Q: What does AM05 give for Sr$_{4}$Hf$_{4}$Pb$_{4}$BiAs (P1)?
A: The unit cell volume (Z = 1) is 398.9 Å³.

Q: What does r2SCAN+rVV10 give for RbAu2P (Cmcm)?
A: The unit cell volume is 451.7 Å³ and the number of formula units Z is 4.

Q: What does SevenNet-0 (machine-learned potential) give for Ba$_{2}$LaTaO$_{6}$ (C2/m)?
A: The unit cell volume is 331.8 Å³ and the number of formula units Z is 2.

Q: What does PET-MAD-S 1.6 (machine-learned potential) give for Hf$_{5}$C$_{4}$N (C2/m)?
A: The unit cell volume (20 atoms) is 246.6 Å³.

Task: estimate the HISS result for Rb$_{3}$WO$_{3}$F$_{3}$ (R3).
Answer: unit cell volume (hexagonal axes) 575.6 Å³ and number of atoms in the cell 30

Q: What does HSE03 give for MoRu$_{8}$ (I4/mmm)?
A: The unit cell volume is 243.6 Å³ and the number of atoms in the cell is 18.

Task: estimate the r²SCAN result for Ir$_{7}$VN$_{16}$ (P1).
Answer: unit cell volume (Z = 1) 219.1 Å³

Q: What does r2SCAN+U give for Ge$_{2}$W$_{9}$O$_{27}$ (Cm)?
A: The unit cell volume (76 atoms) is 1097 Å³.

Task: estimate the r2SCAN+rVV10 result for Tl$_{2}$TeI$_{4}$ (I4/mmm).
Answer: unit cell volume 576.4 Å³, number of formula units Z 2 and volume per atom 41.17 Å³

Q: What does r²SCAN give for LaCoSi (P2$_{1}$/c)?
A: The unit cell volume is 235.2 Å³ and the number of formula units Z is 4.

Q: What does MACE-MPA-0 (machine-learned potential) give for Ni2GeSi (P21/m)?
A: The unit cell volume is 103.1 Å³ and the number of formula units Z is 2.

Q: What does HISS give for TiNiCuAl (P$\bar{6}$m2)?
A: The unit cell volume (Z = 2) is 106.7 Å³.

Task: estimate the vdW-DF3-opt1 result for ZrSi$_{4}$C$_{5}$ (I$\bar{4}$).
Answer: unit cell volume (20 atoms) 229.5 Å³

Q: What does r²SCAN give for Li2AlIrO4 (P2/m)?
A: The unit cell volume is 71.43 Å³ and the number of atoms in the cell is 8.

Q: What does LDA give for Cu$_{3}$In (Pm$\bar{3}$m)?
A: The unit cell volume is 53.06 Å³, the number of atoms in the cell is 4 and the volume per atom is 13.27 Å³.

Q: What does MACE-MPA-0 (machine-learned potential) give for tetragonal CrB (I4$_{1}$/amd)?
A: The unit cell volume is 131.5 Å³, the number of atoms in the cell is 16 and the volume per atom is 8.221 Å³.

Q: What does LDA give for In$_{3}$Sc$_{2}$AlN$_{6}$ (P31m)?
A: The unit cell volume is 164.4 Å³ and the number of atoms in the cell is 12.

Q: What does rev-vdW-DF2 give for ordered Hf$_{0.75}$Zr$_{0.25}$S$_{1.25}$Te$_{0.75}$ (P3m1)?
A: The unit cell volume is 299.3 Å³, the number of atoms in the cell is 12 and the volume per atom is 24.94 Å³.

Q: What does PET-MAD-S 1.6 (machine-learned potential) give for Lu2HfC2 (Immm)?
A: The unit cell volume is 166.3 Å³ and the number of atoms in the cell is 10.

Task: estimate the r²SCAN result for Ti3Ta2C4 (C2/m).
Answer: unit cell volume (Z = 2) 208.0 Å³

Task: estimate the GGA-PBEsol result for CaMg$_{2}$Te$_{3}$ (Immm).
Answer: unit cell volume 331.2 Å³, number of atoms in the cell 12 and volume per atom 27.60 Å³

Q: What does HSE give for ordered Hf$_{0.5}$Zr$_{0.5}$SeH$_{2}$ (Pm)?
A: The unit cell volume (8 atoms) is 96.33 Å³ and the volume per atom is 12.04 Å³.

Task: estimate the PET-OMat-S (machine-learned potential) result for In$_{2}$AlN$_{3}$ (Cm).
Answer: unit cell volume (24 atoms) 337.2 Å³

Task: estimate the GGA-PBEsol result for InGa$_{2}$SbN$_{4}$ (R3m).
Answer: unit cell volume (hexagonal axes, Z = 3) 330.8 Å³